Computed values

Task: estimate the r2SCAN result for Pt₂ZrSi (Cmcm, no. 63).
Answer: hull distance 0.0 meV per atom, cohesion energy 6.57 eV/atom, density of states at the Fermi energy 0.37 per eV per atom, bare Sommerfeld coefficient 3.48 mJ/(mol K²), D_calc 13.13 g/cc and formation energy E_f calculated with spin–orbit coupling (SOC) -1.121 eV/atom

Q: What does r2SCAN give for Y3ScIn12 (P4/mmm)?
A: The hull distance is 1 meV per atom, the cohesion energy is 3.32 eV/atom, the density of states at the Fermi energy is 0.48 per eV per atom, the bare Sommerfeld coefficient is 17.9 mJ/(mol K²) and the D_calc is 7.28 g/cc.